Computed values

compound	space group	case	theory	remark	result
BaZrN2	I-42d	-	r²SCAN	-	lowest optical phonon frequency at Γ (imaginary shown as negative) 99.93 1/cm
Zr4Ti4SiGe3	I4mm	-	PET-MAD-S 1.6 (machine-learned potential)	-	lowest optical phonon frequency at Γ (imaginary shown as negative) 80.34 1/cm
BaCu3In	I4mm, tetragonal	on the lattice of BaAg3In	PET-MAD-S 1.6 (machine-learned potential)	-	lowest optical phonon frequency at Γ (imaginary shown as negative) -45.01 1/cm
C2H6O6	P2_1/c, monoclinic	at 1.5 GPa	PET-MAD-S 1.6+D3(BJ) (machine-learned potential)	-	lowest optical phonon frequency at Γ (imaginary shown as negative) 71.49 1/cm
EuScZn4	Pmmm, orthorhombic	-	HSE06	-	lowest optical phonon frequency at Γ (imaginary shown as negative) 82.68 1/cm
Zn2GaAl	C2/m	-	HSE06	-	lowest optical phonon frequency at Γ (imaginary shown as negative) 66.77 1/cm
Ba2HfS2Se2	I4/mmm	+2.4% biaxial strain in the (001) plane, other dimensions held	PBEsol	-	lowest optical phonon frequency at Γ (imaginary shown as negative) 45.84 1/cm
B4P3Sb	P3m1, trigonal	+0.5% uniaxial strain along [1-100]	r²SCAN	-	lowest optical phonon frequency at Γ (imaginary shown as negative) 110.5 1/cm
Ge3STe2	Cm, monoclinic	-	PET-OMat-S (machine-learned potential)	-	lowest optical phonon frequency at Γ (imaginary shown as negative) 55.74 1/cm
BaGeAs2O8	C2/m	+1% biaxial strain in the (001) plane	r²SCAN	-	lowest optical phonon frequency at Γ (imaginary shown as negative) 61.71 1/cm
Ba2AsPS6	R3, rhombohedral	-	rVV10	-	lowest optical phonon frequency at Γ (imaginary shown as negative) -54.79 1/cm
HfMnCoGe	F-43m	-	PET-OMat-S (machine-learned potential)	-	lowest optical phonon frequency at Γ (imaginary shown as negative) 182.6 1/cm
Al2SeSBr2	P-1, triclinic	on the lattice of Al2SeSCl2	PET-OMAD-S+D3(BJ) (machine-learned potential)	doubtful: it relaxed to a cell whose proportions differ from the given one's by over 8%	lowest optical phonon frequency at Γ (imaginary shown as negative) 44.47 1/cm
rutile (TiO2)	-	+1.8% shear strain between [110] and [001]	r²SCAN	doubtful: two programs disagree under PBEsol	lowest optical phonon frequency at Γ (imaginary shown as negative) 49.15 1/cm
CdI2-type VI2	-	+1.5% uniaxial strain along [1-100]	r²SCAN+D3(BJ)	-	lowest optical phonon frequency at Γ (imaginary shown as negative) 89.45 1/cm
CsYSSe	R3m, rhombohedral	-	r²SCAN	-	lowest optical phonon frequency at Γ (imaginary shown as negative) 58.37 1/cm; average lattice thermal conductivity at 300 K 3.038 W m⁻¹ K⁻¹; 300 K lattice thermal conductivity (LTC) transverse to the c axis 3.566 W m⁻¹ K⁻¹; c-axis phonon thermal conductivity κph at T = 300 K 1.984 W m⁻¹ K⁻¹; isotopically pure lattice thermal conductivity κ_pure at 300 K, averaged over x, y and z 3.058 W m⁻¹ K⁻¹
ordered GaP0.6Sb0.4	R3m, rhombohedral	-	N12	-	lowest optical phonon frequency at Γ (imaginary shown as negative) 37.32 1/cm
CaSF6	C2, monoclinic	-	PET-MAD-S 1.6+D3(BJ) (machine-learned potential)	doubtful: it relaxed to a cell whose proportions differ from the given one's by over 8%	lowest optical phonon frequency at Γ (imaginary shown as negative) 71.47 1/cm
Hf3SeS5	R3, rhombohedral	-	PET-OMat-S+D3(BJ) (machine-learned potential)	-	lowest optical phonon frequency at Γ (imaginary shown as negative) 52.95 1/cm
kesterite Cu2ZnGeS4	-	-3% biaxial strain in the (110) plane	MACE-MPA-0+D3(BJ) (machine-learned potential)	-	lowest optical phonon frequency at Γ (imaginary shown as negative) 65.81 1/cm
CsBr2	C2/m, monoclinic	on the lattice of FrBr2	PBEsol	-	lowest optical phonon frequency at Γ (imaginary shown as negative) 13.19 1/cm
TiPtSi	P6_3mc, hexagonal	-	PET-MAD-S 1.6 (machine-learned potential)	-	lowest optical phonon frequency at Γ (imaginary shown as negative) 99.76 1/cm
ordered InAs0.8Sb0.2	R3m, rhombohedral	on the lattice of In5P4Sb	PBEsol	-	lowest optical phonon frequency at Γ (imaginary shown as negative) 20.40 1/cm
TiSi2C3	P3m1, trigonal	-	r²SCAN+D3(BJ)-ATM	-	lowest optical phonon frequency at Γ (imaginary shown as negative) 63.42 1/cm; ⟨ε∞⟩ 10.36; long-wavelength refractive index n∞ averaged over polarisation directions 3.219